{"compound": "AlScCu2O4", "space_group": "No. 166", "system": "(1,1) superlattice", "method": "r2SCAN", "CBM effective mass [m_0]": 0.63}